{"formula": "Cu2InAlTe4", "sg": "I-4", "xc": "r2SCAN and r2SCAN+rVV10", "high-frequency dielectric constant": 9.87, "ionic part of the relative permittivity": 1.88, "refractive index (RI)": 3.14, "birefringence δ": 0.040, "below-bandgap Fresnel reflectance": 0.267, "electronic polarizability volume [Å³ per formula unit]": 40.5}
{"formula": "In2 S1 Se2", "sg": "C2/m", "xc": "HSE06", "high-frequency dielectric constant": 6.60, "refractive index (RI)": 2.57, "birefringence δ": 0.310, "below-bandgap Fresnel reflectance": 0.193, "electronic polarizability volume [Å³ per formula unit]": 21.1}